Task: estimate the HSE06 result for Ni$_{2}$AgAl$_{3}$ (space group No. 123).
Answer: unit cell volume (Z = 1) 79.86 Å³

Q: What does r²SCAN give for Ti$_{5}$VBe$_{2}$B$_{10}$ (space group No. 38)?
A: The volume of the unit cell (Z = 2) is 313.2 Å³.

Q: What does r²SCAN give for Mg$_{2}$Ti$_{4}$C$_{3}$O$_{3}$ (space group No. 51)?
A: The unit cell volume is 237.4 Å³ and the number of formula units Z is 2.

Q: What does PBE give for Ti$_{5}$NiPd$_{2}$Si$_{8}$ (space group No. 6)?
A: The unit cell volume (16 atoms) is 234.6 Å³.